Pm4N2S3 [C2/m]
functional: r²SCAN shifted to the HSE06 gap
refractive index at 62° from [001] at a wavelength of 589 nm: 2.60
index of refraction at 23° to the a-axis for a wavelength of 589 nm: 2.62
refractive index nb at 589 nm: 2.64

CuRb2Br2Cl2 [Cmce]
functional: r²SCAN+rVV10
B/G: 2.51
longitudinal sound velocity: 2.81 km/s
shear wave velocity: 1.43 km/s
average elastic wave velocity vm: 1.61 km/s
θ_Debye: 155 K
minimum phonon thermal conductivity: 0.33 W m-1 K-1

Zn2SrCl6 [C2/m]
functional: GGA-PBEsol
E_f: -1.59 eV atom⁻¹

ZnTl2Br4 [P21/m]
functional: r²SCAN+rVV10
average net Bader charge per Tl atom: 0.72 e
average net Bader charge per Zn atom: 1.00 e
average net Bader charge per Br atom: -0.61 e